crystal; space group; system; method; calculated band gap [eV]
monoclinic ordered Cd₀.₅Zn₀.₅Te₀.₂₅Se₀.₇₅; C2; -; HSE; 1.78
orthorhombic BeHgCuSe₃; Imm2; in the unit cell of BeHgCuS₃; HSE; 0.00